rhombohedral SbSiTe3 (space group R-3, rhombohedral) by HSE06+SOC => undoped electrical conductivity over relaxation time at 600 K 0.0054 ×10¹⁸ per Ω m s, undoped electrical conductivity over relaxation time at 900 K 0.088 ×10¹⁸ per Ω m s
elemental silicon, Se–H complex (Se_Si–H_i) by HSE06 hybrid DFT (remark: shallow levels aren't counted) => highest stable q 1 e, lowest stable net charge 0 e